First-principles data

r2SCAN+U shifted to the HSE06 gap gives ZnCoP2O7 [P21/c] an onset of direct absorption at 1 per μm of 5.02 eV, a computed onset above band gap of 0.12 eV, an onset of direct absorption at 10 per μm of 7.15 eV, a direct absorption at 589 nm of 0.00 per μm and an efficiency of an ideal solar cell 0.5 μm thick by direct absorption of 0.0 %.
r2SCAN shifted to the HSE06 gap predicts that Rb2SrCuF6 [I4/mmm, #139] has an onset of direct absorption at 1 per μm of 5.29 eV, a computed onset above band gap of 0.70 eV, an onset of direct absorption at 10 per μm of 6.27 eV, a direct absorption at 589 nm of 0.00 per μm and an efficiency of an ideal solar cell 0.5 μm thick by direct absorption of 0.0 %.
r2SCAN shifted to the HSE06 gap gives Sr2ZrTiO6 [I4/m, #87] an onset of direct absorption at 1 per μm of 4.44 eV, a computed onset above band gap of 0.24 eV, an onset of direct absorption at 10 per μm of 4.69 eV, a direct absorption at 589 nm of 0.00 per μm and an efficiency of an ideal solar cell 0.5 μm thick by direct absorption of 0.0 %.
r2SCAN+U shifted to the HSE06 gap predicts that Cd(VO)2(PO4)2 [P21/c, #14] has an onset of direct absorption at 1 per μm of 3.71 eV, a computed onset above band gap of 0.15 eV, an onset of direct absorption at 10 per μm of 5.53 eV, a direct absorption at 589 nm of 0.00 per μm and an efficiency of an ideal solar cell 0.5 μm thick by direct absorption of 0.6 %.
r2SCAN+rVV10 shifted to the HSE06 gap gives C14H16O4Se [C2/c, #15] an onset of direct absorption at 1 per μm of 4.82 eV, a computed onset above band gap of 0.06 eV, an onset of direct absorption at 10 per μm of 4.87 eV, a direct absorption at 589 nm of 0.00 per μm and an efficiency of an ideal solar cell 0.5 μm thick by direct absorption of 0.0 %.
r2SCAN+U shifted to the HSE06 gap gives Ba2YV2F11 [P32, #145] an onset of direct absorption at 1 per μm of 4.58 eV, a computed onset above band gap of 0.90 eV, an onset of direct absorption at 10 per μm of 9.18 eV, a direct absorption at 589 nm of 0.00 per μm and an efficiency of an ideal solar cell 0.5 μm thick by direct absorption of 0.0 %.
r2SCAN+rVV10 shifted to the HSE06 gap predicts that hexagonal LaCl3 [P63/m, #176] has an onset of direct absorption at 1 per μm of 5.82 eV, a computed onset above band gap of 0.05 eV, an onset of direct absorption at 10 per μm of 5.91 eV, a direct absorption at 589 nm of 0.00 per μm and an efficiency of an ideal solar cell 0.5 μm thick by direct absorption of 0.0 %.
r2SCAN+U shifted to the HSE06 gap predicts that MgMn2(PO4)2F2 [P-1, #2] has an onset of direct absorption at 1 per μm of 3.44 eV, a computed onset above band gap of 0.12 eV, an onset of direct absorption at 10 per μm of 3.90 eV, a direct absorption at 589 nm of 0.00 per μm and an efficiency of an ideal solar cell 0.5 μm thick by direct absorption of 1.2 %.
r2SCAN+U shifted to the HSE06 gap predicts that CsRa2Co2F9 [R3m, #160] has an onset of direct absorption at 1 per μm of 6.05 eV, a computed onset above band gap of 0.89 eV, an onset of direct absorption at 10 per μm of 7.11 eV, a direct absorption at 589 nm of 0.00 per μm and an efficiency of an ideal solar cell 0.5 μm thick by direct absorption of 0.0 %.
r2SCAN+rVV10 shifted to the HSE06 gap gives C2H6OSe [P-1, #2] an onset of direct absorption at 1 per μm of 5.40 eV, a computed onset above band gap of 0.25 eV, an onset of direct absorption at 10 per μm of 5.86 eV, a direct absorption at 589 nm of 0.00 per μm and an efficiency of an ideal solar cell 0.5 μm thick by direct absorption of 0.0 %.
r2SCAN+rVV10 shifted to the HSE06 gap gives GdOBr [P4/nmm] an onset of direct absorption at 1 per μm of 5.75 eV, a computed onset above band gap of 0.19 eV, an onset of direct absorption at 10 per μm of 6.03 eV, a direct absorption at 589 nm of 0.00 per μm and an efficiency of an ideal solar cell 0.5 μm thick by direct absorption of 0.0 %.
r2SCAN shifted to the HSE06 gap gives Ba2Sr3CaMg2Si4O16 [P3m1, #156] an onset of direct absorption at 1 per μm of 6.91 eV, a computed onset above band gap of 0.27 eV, an onset of direct absorption at 10 per μm of 7.44 eV, a direct absorption at 589 nm of 0.00 per μm and an efficiency of an ideal solar cell 0.5 μm thick by direct absorption of 0.0 %.